Calculated properties

At the r2SCAN level, Nd2PtO4 (neodymium platinum oxide) (space group I4/mmm, tetragonal) (remark: 4f moments left out) shows a total spin moment per formula unit of 0.00 μB.